DFT results

Calculations on HfCu2 in Imma, No. 74 with r2SCAN meta-GGA yield a unit cell volume (Z = 4) of 177.6 Å³.
With r2SCAN+rVV10, we obtain for Rb2SnO2 in P-1, No. 2 a volume of the conventional unit cell of 478.2 Å³ and a number of atoms in the cell of 20.
With HSE06 hybrid DFT, we obtain for CsCuS in Cmcm, No. 63 a unit-cell volume (Z = 4) of 415.8 Å³.
Calculations on Sn2Si4C5Ge in Cm, No. 8 with DFT (PBEsol) yield a cell volume of 322.2 Å³, a number of atoms in the cell of 24 and a volume per atom of 13.43 Å³.
With HSEsol, we obtain for antiperovskite Gd3AlC a unit cell volume (Z = 1) of 118.7 Å³.
Calculations on Ti2SnO6 in P-31m with rigid-ion Morse (force field) yield a unit cell volume (9 atoms) of 98.43 Å³.
Calculations on Ba3MgTa2O9 in P-3m1 with r2SCAN+rVV10 yield a cell volume of 203.4 Å³ and a number of atoms in the cell of 15.
With BEEF-vdW, we obtain for La2PdCu in Fm-3m, No. 225 a cell volume V (16 atoms) of 406.1 Å³.
With HSE06 hybrid DFT, we obtain for YGaN2 in P2/m a volume of the unit cell of 144.8 Å³ and a number of formula units Z of 3.
Calculations on Nb4TiCN4 in R3m, No. 160 with r2SCAN meta-GGA yield a cell volume V (hexagonal axes) of 318.5 Å³ and a number of formula units Z of 3.
Calculations on ZrTaN3 in Pnma with r2SCAN meta-GGA yield a cell volume V (20 atoms) of 214.6 Å³.
With r2SCAN meta-GGA, we obtain for La7V8O24 in P1, No. 1 a volume of the unit cell of 466.0 Å³ and a number of atoms in the cell of 39.
With PET-OMat-S (machine-learned potential), we obtain for Ti6Ni7 in R-3m a unit cell volume (hexagonal axes, Z = 3) of 514.2 Å³.
With r2SCAN meta-GGA, we obtain for NbMn in Pm-3m a unit-cell volume of 28.40 Å³ and a number of formula units Z of 1.
Calculations on Y2MgTlPb2 in Immm with r2SCAN meta-GGA yield a unit cell volume of 327.5 Å³ and a number of formula units Z of 2.
With SevenNet-l3i5 (machine-learned potential), we obtain for AgCuSc2S4 in I-42m, No. 121 a volume of the conventional unit cell (16 atoms) of 368.4 Å³.
With r2SCAN meta-GGA, we obtain for NdNbO4 in C2/c, No. 15 a volume of the unit cell of 321.6 Å³ and a number of formula units Z of 4.
Calculations on Pd4Au3Bi in I4/mmm, No. 139 with r2SCAN meta-GGA yield a volume of the unit cell of 274.6 Å³ and a number of atoms in the cell of 16.
Calculations on AlNbBi2Cl2 in P2/m, No. 10 with rev-vdW-DF2 yield a unit cell volume of 156.5 Å³ and a number of atoms in the cell of 6.
With LDA+SOC, we obtain for BaAgAl2 in R-3m, No. 166 a unit cell volume (hexagonal axes, Z = 3) of 300.1 Å³ and a volume per atom of 25.01 Å³.
With r2SCAN meta-GGA, we obtain for GdIr2P in P6222, No. 180 a cell volume V (Z = 3) of 216.1 Å³.
Calculations on Sc4Ti2C5 in C2/m, No. 12 with r2SCAN meta-GGA yield a unit cell volume of 291.5 Å³ and a number of formula units Z of 2.
With r2SCAN+SOC, we obtain for Na3VS3Se in R3m, No. 160 a cell volume V (hexagonal axes, Z = 3) of 967.5 Å³.
With BEEF-vdW, we obtain for YCuGa in C2/m, No. 12 a cell volume V of 233.1 Å³ and a number of formula units Z of 4.
With DFT-LDA, we obtain for θ-Ga2Cu a cell volume (3 atoms) of 47.06 Å³ and a volume per atom of 15.69 Å³.
With r2SCAN meta-GGA, we obtain for MnIrCl6 in C2, No. 5 a unit cell volume of 382.4 Å³ and a number of formula units Z of 2.
Calculations on Ta2MoCrN4 in P-6m2, No. 187 with DFT (PBEsol) yield a unit cell volume (8 atoms) of 77.95 Å³.
Calculations on Nb4N2SnS in P-6m2, No. 187 with HSE06 hybrid DFT yield a conventional cell volume of 116.0 Å³ and a number of formula units Z of 1.
Calculations on KSbN2 in R-3m, No. 166 with r2SCAN meta-GGA yield a conventional cell volume (hexagonal axes, 12 atoms) of 173.0 Å³.
Calculations on face-centered cubic Al with optB86b-vdW yield a unit cell volume (4 atoms) of 65.64 Å³ and a volume per atom of 16.41 Å³.
Calculations on SrMg2As2 in P-3m1, No. 164 with PET-OMAD-S (machine-learned potential) yield a cell volume of 122.7 Å³ and a number of formula units Z of 1.
Calculations on L12 AuCu3 with MACE-MPA-0 (machine-learned potential) yield a unit cell volume (Z = 1) of 54.39 Å³.